Calculated properties

Calculations on Cs7O2Br3 (I4/mmm) with r2SCAN+rVV10 shifted to the HSE06 gap yield a calculated excess of the optical onset over the energy gap of 1.41 eV, a direct optical absorption onset E_onset at 10 μm⁻¹ of 5.62 eV, a direct optical absorption coefficient α at λ = 589 nm of 0.15 per μm and a photovoltaic efficiency limit of a 0.5 μm film from direct optical transitions of 7.5 %. Calculations on Eu3AsSe2 (Immm, orthorhombic) with r2SCAN+rVV10 yield an ωp of 1.53 eV, a r.m.s. Fermi speed of 1.46 ×10⁵ m/s, a bulk resistivity × electron mean free path of 32.4 ×10⁻¹⁶ Ω m², a smallest intraband plasma frequency of 1.30 eV, a maximum plasma frequency of 1.75 eV and a ρλ product along the best axis of 25.9 ×10⁻¹⁶ Ω m². Calculations on C11H23N3OS2 (P-1, triclinic) with r2SCAN+rVV10 yield a main component Vzz of the EFG tensor at O of -16.7 ×10²¹ V/m², an EFG asymmetry parameter η at the O site of 0.92, a magnitude of the O quadrupole coupling constant of 10.3 MHz and a highest ν_NQR(O) of 2.77 MHz. With PET-OMat-S (machine-learned potential), we obtain for NbRu3Si2 (P4/mmm, tetragonal) an incompressibility of 235 GPa. With r2SCAN, we obtain for CsNH2SO3 (P21/c, monoclinic) a 44 component of the elastic stiffness tensor in Voigt notation of 6.5 GPa, a 55 component of the elastic stiffness tensor in Voigt notation of 8.2 GPa, a 66 component of the elastic stiffness tensor in Voigt notation of 10.6 GPa, a 15 component of the elastic stiffness tensor in Voigt notation of 1.1 GPa, a 25 component of the elastic stiffness tensor in Voigt notation of -1.1 GPa and a 35 component of the elastic stiffness tensor in Voigt notation of 0.2 GPa. With r2SCAN, we obtain for LaNi2Cu3 (P6/mmm, hexagonal) a main component Vzz of the EFG tensor at La of 7.57 ×10²¹ V/m², an EFG asymmetry parameter η at the La site of 0.00, a magnitude of the La quadrupole coupling constant of 37.7 MHz, a highest ν_NQR(La) of 8.08 MHz, a main component Vzz of the EFG tensor at Ni of -2.45 ×10²¹ V/m² and an EFG asymmetry parameter η at the Ni site of 0.00. Calculations on the W5Si3 (110) [I4/mcm]/Si (111) [Fd-3m] interface with r2SCAN+rVV10 yield a shortest interfacial contact distance of 2.31 Å. Calculations on Fe6CoAl (P4/mmm) with r2SCAN yield a saturation magnetization of 2.15 T and a spin polarization at the Fermi level of -22 %. Calculations on Ca6Zn5Si (Cmmm, orthorhombic) with r2SCAN yield a worst-axis resistivity scaling figure of merit ρ0 × λ of 21.5 ×10⁻¹⁶ Ω m². Calculations on SrCaTe4 (P4/nbm, tetragonal) with r2SCAN+rVV10 yield a gravimetric heat capacity at constant volume (298 K) of 0.229 J g⁻¹ K⁻¹. With r2SCAN+rVV10, we obtain for the (1-10) surface of Te2O3F2 (P-1) (ending in O over O and TeF) a displacement of surface oxygen atoms away from the middle of the slab of 0.00 Å. With r2SCAN, we obtain for melilite-type Er2Be2GeO7 a maximum thickness-shear-mode (TSM) coupling coefficient k² of 0.8 %, a max. e31,f (clamped film) of 0.33 C/m² and a maximum energy harvesting figure of merit of 0.95 GPa. Calculations on K3CaIr2O9 (P63/mmc, hexagonal) with r2SCAN yield a mean Bader basin volume V_Bader of K of 18.9 Å³, a mean Bader basin volume V_Bader of Ca of 11.3 Å³, a mean Bader basin volume V_Bader of Ir of 10.5 Å³ and a mean Bader basin volume V_Bader of O of 14.9 Å³. Calculations on ZnIn2TiO6 (R3, rhombohedral) with r2SCAN yield an ε∞ of 4.83, a lattice contribution to the static dielectric constant of 15.5, a refractive index of 2.20, a Δn of 0.115, a normal-incidence reflectivity from ε∞ of 0.140 and an electronic polarizability of 15.5 Å³ per formula unit. Calculations on MgMn3O7 (R-3, rhombohedral) with r2SCAN+U yield a saturation magnetization of 0.88 T. Calculations on CsCl-type CsAu with HSE06 + SOC yield a thermoelectric power of the undoped crystal at 900 K of -11 μV K⁻¹. With r2SCAN with HSE06 band edges, we obtain for Cl on O's site in NaGaO2 (Pna21) (site 4a at 0.11 0.16 0.44) an E(+1/0) - E_VBM of 4.53 eV and an E_CBM - E(+1/0) of 0.13 eV. Calculations on Y2AgSn (Fm-3m, cubic) with PET-OMAD-S (machine-learned potential) yield a Voigt–Reuss–Hill shear modulus of 24.18 GPa, a polycrystalline Young's modulus (Hill) of 64.78 GPa, a second-order elastic constant C11 of 83.63 GPa, a second-order elastic constant C12 of 59.30 GPa, a second-order elastic constant C44 of 38.18 GPa and a Poisson's ratio (Voigt–Reuss–Hill average) of 0.340. With PBEsol, we obtain for Sr2CuSb2O8 (C2/m) a ΔEf of -1.70 eV atom⁻¹. Calculations on Al on Hf's site in HfO2 (Pca21) with r2SCAN with HSE06 band edges (remark: further charges may be stable) yield a zero-phonon line for electron capture in charge state 0 of 5.04 eV, a dFC (electron capture, initial charge state 0) of 1.31 eV, an average phonon energy ⟨ħω⟩ for electron trapping at a defect of charge 0 of 54 meV, a lower bound to the Huang-Rhys S factor for electron capture at a centre in charge state 0 of 24.4, a classical nonradiative multiphonon (NMP) barrier for electron capture in charge state 0 of 2.66 eV and a luminescence peak if a centre of charge 0 captures an electron radiatively of 3.73 eV. With r2SCAN, we obtain for Fe2Co6H (Fm-3m, cubic) a net magnetization of 1.78 μB per atom. Calculations on NiGaBO4 (Cmcm) with HSE06 yield a calculated energy band gap of 4.59 eV. Calculations on Ac4N2Te2S (C2/m, monoclinic) with r2SCAN+rVV10 yield an electron effective mass along the b axis of 0.35 m_e, a me* (3° from [001]) of 0.94 m_e and a me* (3° from a*) of 11 m_e. Calculations on SnSe3 (C2/m, monoclinic) with r2SCAN+rVV10 yield a ρ of 5.51 g cm⁻³, an energy relative to competing phases of 77 meV atom⁻¹, a cohesion energy of 3.13 eV atom⁻¹ and a density of states at the Fermi level of 0.31 per eV per atom.